Simulation summary

Nb5C4 [I4/m] by r2SCAN meta-GGA => unit-cell volume 222.3 Å³, number of formula units Z 2, volume per atom 12.35 Å³
KGaO2 [Pna21] by r2SCAN+rVV10 => unit-cell volume 240.6 Å³, number of formula units Z 4
CdPb3Se4 [Pm-3m] by HSEsol => unit-cell volume (Z = 1) 214.8 Å³
Mo3Nb2Ti [P4/mmm] by r2SCAN+SOC => unit-cell volume (Z = 1) 98.14 Å³
Ga4Se3S [P3m1] by HSE06 hybrid DFT => unit-cell volume 214.5 Å³, number of atoms in the cell 8, volume per atom 26.81 Å³
Cs2SeI6 [Fm-3m] by r2SCAN+rVV10 => unit-cell volume 1502 Å³, number of formula units Z 4
CaI2 (calcium diiodide) [R-3m] by HSE06+D3 => unit-cell volume (hexagonal axes) 382.6 Å³, number of atoms in the cell 9, volume per atom 42.51 Å³
Sc2InAlN4 [Cm] by PET-OMat-S (machine-learned potential) => unit-cell volume 178.5 Å³, number of atoms in the cell 16
VCrNa2N4 [I-4] by r2SCAN meta-GGA => unit-cell volume 213.4 Å³, number of formula units Z 2
Heusler Pd2LiGe by DFT (PBE) => unit-cell volume 225.0 Å³, number of atoms in the cell 16
Ti5C4H [P3m1] by r2SCAN meta-GGA => unit-cell volume (10 atoms) 102.0 Å³, volume per atom 10.20 Å³
ZnIrLa [Pnma] by DFT (PBEsol) => unit-cell volume (12 atoms) 240.4 Å³, volume per atom 20.03 Å³
Al4B3N6P [R3m] by PET-OMat-S (machine-learned potential) => unit-cell volume (hexagonal axes) 400.6 Å³, number of atoms in the cell 42
Rb4ZrTiBi4 [I222] by r2SCAN meta-GGA => unit-cell volume 888.4 Å³, number of atoms in the cell 20, volume per atom 44.42 Å³
Fe3CuNi2Ge2 [Fmmm] by PET-OMat-S (machine-learned potential) => unit-cell volume (32 atoms) 380.7 Å³
IrCu3Al8 [C2] by DFT (PBE) => unit-cell volume (24 atoms) 364.7 Å³
PtRb2Se2 [Immm] by PET-OMat-S+D3(BJ) (machine-learned potential) => unit-cell volume 288.0 Å³, number of atoms in the cell 10
La2Cu2Au3 [C2/m] by DFT (PBEsol) => unit-cell volume (14 atoms) 281.7 Å³
Sr2CdO2Cl2 [C2/m] by r2SCAN meta-GGA => unit-cell volume (Z = 2) 303.8 Å³
Mn2Te3O8 [C2/c] by r2SCAN meta-GGA => unit-cell volume 815.4 Å³, number of atoms in the cell 52
Sr3CdO4 [Pm-3m] by HSE06 hybrid DFT => unit-cell volume (8 atoms) 128.6 Å³
Heusler MnCo2Sb by DFT-LDA => unit-cell volume 201.2 Å³, number of atoms in the cell 16
Sn2LiAs2 [R-3m] by CHGNet 0.3.0 (machine-learned potential) => unit-cell volume (hexagonal axes, Z = 3) 376.8 Å³, volume per atom 25.12 Å³
NbLi [Pm-3m] by DFT (PBEsol) => unit-cell volume 29.55 Å³, number of atoms in the cell 2
Mo2VLa [P2/m] by DFT (PBEsol) => unit-cell volume (Z = 1) 76.20 Å³
CoRuMo [P6_3/mmc] by DFT (PBEsol) => unit-cell volume 76.91 Å³, number of formula units Z 2, volume per atom 12.82 Å³
SnCuLaS3 [P2_1/m] by DFT (PBEsol) => unit-cell volume (Z = 2) 273.3 Å³
B6P (boron subphosphide) [R-3m] by revTPSS => unit-cell volume (hexagonal axes, 42 atoms) 364.1 Å³, volume per atom 8.670 Å³
CaRh3Ga2 [P6/mmm] by r2SCAN meta-GGA => unit-cell volume 102.5 Å³, number of formula units Z 1
Sn4CO [P2/m] by DFT (PBEsol) => unit-cell volume (6 atoms) 115.1 Å³
SnMg2SiO6 [R3] by r2SCAN+rVV10 => unit-cell volume (hexagonal axes) 295.3 Å³, number of atoms in the cell 30
Ni2WNbB2 [Pmc2_1] by DFT (PBE) => unit-cell volume 128.9 Å³, number of atoms in the cell 12